cobalt carbodiimide (P63/mmc, no. 194) / r²SCAN+U / volume of the conventional unit cell: 83.92 Å³ / number of formula units Z: 2
AgY5Se3S (Cm, no. 8) / PET-MAD-S 1.6 (machine-learned potential) / cell volume V (20 atoms): 479.5 Å³
Al3Ga2InP6 (P3m1, no. 156) / GFN1-xTB (tight binding) / unit cell volume (12 atoms): 269.3 Å³
Hg2SSe (P3m1, no. 156) / DFT (PBEsol) / unit cell volume (4 atoms): 108.3 Å³ / volume per atom: 27.07 Å³